First-principles data

[r2SCAN+rVV10] Al4CoPt3 (R3): unit-cell volume (hexagonal axes) = 331.6 Å³, number of formula units Z = 3, volume per atom = 13.82 Å³
[r²SCAN] CdGeNa2O4 (Pc): unit cell volume (16 atoms) = 232.8 Å³
[LDA] zinc-blende InSb (F-43m): unit cell volume (8 atoms) = 266.2 Å³, volume per atom = 33.27 Å³
[PET-MAD-S 1.6 (machine-learned potential)] IrScSi3 (I4mm): unit-cell volume = 160.7 Å³, number of formula units Z = 2
[GGA-PBE] Ga2Yb (P6_3/mmc): cell volume = 124.3 Å³, number of atoms in the cell = 6
[WC] BBaN3Pb2 (P4/mmm): unit-cell volume = 130.2 Å³, number of atoms in the cell = 7
[r2SCAN+U] Cr2O6Os (P4_2/mnm): volume of the unit cell (Z = 2) = 182.0 Å³, volume per atom = 10.11 Å³
[SevenNet-0 (machine-learned potential)] AgCuNi12Rh2 (Cmmm): conventional cell volume = 377.2 Å³, number of formula units Z = 2
[r2SCAN+rVV10] As4Cs4SiTi (I222): volume of the conventional unit cell (20 atoms) = 706.6 Å³, volume per atom = 35.33 Å³
[r2SCAN+rVV10] Be3F10K2Li2 (P2/c): volume of the unit cell = 848.0 Å³, number of atoms in the cell = 68
[r2SCAN+rVV10] ordered Cs0.75K0.25Cl (P4/mmm): unit cell volume = 281.0 Å³, number of atoms in the cell = 8
[GGA-PBEsol] Br3Cs4I (Cmmm): unit-cell volume = 781.3 Å³, number of formula units Z = 2
[r2SCAN+rVV10] Ga2Ge3Bi5 (Pm): unit cell volume (80 atoms) = 2437 Å³, volume per atom = 30.46 Å³
[GGA-PBE] As (arsenic) (P6/mmm): cell volume (1 atom) = 20.06 Å³, volume per atom = 20.06 Å³
[PET-MAD-S 1.6 (machine-learned potential)] CdGeLi2 (Fm-3m): conventional cell volume = 261.0 Å³, number of atoms in the cell = 16
[GGA-PBEsol] VCu2 (I4/mmm): unit cell volume (Z = 2) = 71.00 Å³
[revTPSS] PbMgSnS3 (Imm2): volume of the unit cell (12 atoms) = 275.9 Å³
[GGA-PBEsol] N5NbTi4 (I4/mmm): unit cell volume (20 atoms) = 191.3 Å³
[GGA-PBEsol] HfO4Sn (Pnc2): unit-cell volume (12 atoms) = 144.5 Å³
[SevenNet-l3i5 (machine-learned potential)] NiB (nickel monoboride) (Cmcm): cell volume V (8 atoms) = 64.28 Å³
[SevenNet-l3i5 (machine-learned potential)] Co6Ni3Ti2W (R3m): cell volume (hexagonal axes) = 420.0 Å³, number of atoms in the cell = 36
[r²SCAN] ZrSn3S6Se2 (R-3m): volume of the conventional unit cell (hexagonal axes, 36 atoms) = 890.6 Å³
[r²SCAN] Cs2MgI2Cl2 (I4/mmm): unit cell volume (Z = 2) = 524.2 Å³
[HSE] Cs2F4V (I4/mmm) (remark: not the ground state): volume of the conventional unit cell = 274.1 Å³, number of atoms in the cell = 14